Calculated properties

- Ba2 Ca2 O8 Ru1 Ti1 [Amm2, No. 38]: GGA-PBE cell volume V 399.0 Å³, number of formula units Z 2
- Ba24 Bi15 O64 P1 [R3m, No. 160]: r²SCAN conventional cell volume (hexagonal axes) 5713 Å³, number of atoms in the cell 312
- Cu6 Pt1 [C2/m, No. 12]: PET-OMAD-S (machine-learned potential) unit cell volume (14 atoms) 167.3 Å³
- Ge3 Se1 Te2 [P-3m1, No. 164]: r²SCAN unit cell volume (Z = 1) 150.2 Å³
- Cl4 Li1 Mn2 [P-3m1, No. 164]: r2SCAN+U+rVV10 unit cell volume (14 atoms) 305.9 Å³
- Rh2 Si2 Th1 [I4/mmm, No. 139]: r2SCAN+rVV10 unit-cell volume 169.1 Å³, number of atoms in the cell 10, volume per atom 16.91 Å³
- Hf2 S2 Se4 Ta1 [P3m1, No. 156]: vdW-DF3-opt1 unit cell volume 201.7 Å³, number of formula units Z 1
- Co3 Pt1 Rh2 [P1, No. 1]: GGA-PBEsol unit-cell volume 74.88 Å³, number of formula units Z 1, volume per atom 12.48 Å³
- Sc3AuBe3Si2 [Cmcm]: r²SCAN unit cell volume 551.2 Å³, number of atoms in the cell 36, volume per atom 15.31 Å³
- Cu2ZnSnS4 [I-42m]: r²SCAN unit cell volume 316.8 Å³, number of formula units Z 2
- Au2 Cd1 Ge1 S2 Se2 [C2, No. 5]: r2SCAN+rVV10 unit cell volume 376.3 Å³, number of formula units Z 2, volume per atom 23.52 Å³
- Ga4 Pd4 Sr3 [I-43m, No. 217]: r²SCAN conventional cell volume 485.8 Å³, number of formula units Z 2